KS3 [P2_1/c] by r2SCAN+rVV10 => average QTAIM atomic volume of K 21.2 Å³, average QTAIM atomic volume of S 28.4 Å³
amorphous aluminum tantalum hafnium oxide (Ta/(Al+Ta+Hf) = 0.35, Hf/(Al+Ta+Hf) = 0.25) by r2SCAN+rVV10 (remark: a learned potential made the glass) => density ρ 6.822 g/cm³, elastic modulus 125.979 GPa, ⟨CN_cation⟩ 5.455, average bond length 1.960 Å, formation energy per atom -3.257 eV/atom
Hf3Ru4Ga [Pmmm] by r2SCAN meta-GGA => Hf 5d projected DOS at the Fermi level (states/eV per Hf atom) 0.22, Ru 4d projected DOS at the Fermi level (states/eV per Ru atom) 0.25, Ga 4s projected DOS at the Fermi level (states/eV per Ga atom) 0.026, Ga 4p projected DOS at the Fermi level (states/eV per Ga atom) 0.21
Al substituting for Si at the interface between Ti3SiC2(0001) and 4H-SiC(0001), 3.05×10¹⁴ cm⁻² by HSE06 hybrid DFT (remark: the reference site may not be converged; a lone dopant may differ; an idealized interface; the same calculation in r2SCAN failed its lab check on Si and Ge) => segregation energy from bulk 4H-SiC -1.13 eV, ΔE_seg (Ti3SiC2 bulk → interface) 0.29 eV, energy of transferring the impurity from bulk 4H-SiC into bulk Ti3SiC2 -1.42 eV